| compound | space group | system | method | remark | result |
|---|---|---|---|---|---|
| MgIrGa | P-6m2 | - | r2SCAN | - | unscreened free-carrier plasma energy ħω_p 6.52 eV; smallest principal value of unscreened ħω_p 3.79 eV; ħω of the lowest plasmon 15.87 eV; α$_{s}$ (opaque sample) 43 %; daylight transmittance of a 10 nm film 27 %; hyperbolic spectral bandwidth Δ(ħω) 0.17 eV |
| Sr4YSe5 | I4/m | Hf substituting for Sr, 1 in 16 | HSE06 | - | density of electronic states g(E) within roughly 0.4 eV on either side of the Fermi level 0.197 states/eV per atom |
| GaAlO$_{3}$ | No. 148 | - | PBEsol | without LO-TO splitting | highest Γ-point phonon frequency 703 cm-1 |
| Mg$_{6}$ZnFeO$_{8}$ | No. 65 | - | r2SCAN+U | - | formation energy -2.7 eV atom⁻¹ |
| zinc-blende BN(100)/pyrochlore Gd$_{2}$Ti$_{2}$O$_{7}$(100) interface | - | - | r2SCAN+rVV10 | - | separation work 3.09 J m⁻²; shortest interatomic distance across the interface 1.43 angstrom; interface dipole (ID) 3.11 eV |
| CeYBiO$_{2}$ | No. 107 | - | HSE06 | - | largest absolute integrated magnetization in any Ce atomic sphere 0.89 μ_B |
| BaHOCl | No. 186 | constrained to the BaHOBr lattice | r2SCAN | - | lowest zone-center optical phonon frequency (negative if imaginary) 25.48 cm-1; mean high-frequency relative permittivity 2.545; mean long-wavelength refractive index 1.595; birefringence (n$_{e}$ − n$_{o}$) -0.030 |
| Ni(OH)2 | P-3m1 | (01-13) surface, ending in 0.5 H (out of NiH2) over half a plane of O, Ni0.5H0.5 (out of NiH2), half a plane of O, half a plane of O, Ni0.5H1.5 (out of NiH2), half a plane of O, O, NiH1.5 (out of NiH2) and O | r2SCAN+U+rVV10 | - | lowest empty surface level below the bottom of the conduction band 0.59 eV; mean tensile surface stress (τ$_{11}$ + τ$_{22}$)/2 0.4 N/m |
| a-La$_{0.36}$Ge$_{0.09}$Te$_{0.55}$O$_{x}$ | - | - | r2SCAN with HSE06's shift | a learned potential made the glass | calculated E$_{g}$ (Tauc) 3.833 eV; index of refraction at 633 nm 2.029 |
| Y$_{3}$S$_{5}$ | No. 11 | - | r2SCAN+rVV10 | - | V/N 22 Å^3/atom |
| TaPt$_{3}$ | No. 225 | - | PBEsol | - | density of electronic states g(E) within roughly 0.2 eV on either side of the Fermi level 0.793 states/eV per atom; mean Fermi velocity ⟨v$_{F}$⟩ 4.373 10⁵ m/s |
| Ba$_{5}$Sb$_{2}$O$_{2}$ | No. 123 | p-type conduction | HSE06 with spin–orbit coupling | - | maximum power factor divided by relaxation time at 300 K 3.1 ×10¹⁰ W/(m K² s); maximum power factor divided by relaxation time at 600 K 9.6 ×10¹⁰ W/(m K² s); maximum power factor divided by relaxation time at 900 K 17 ×10¹⁰ W/(m K² s) |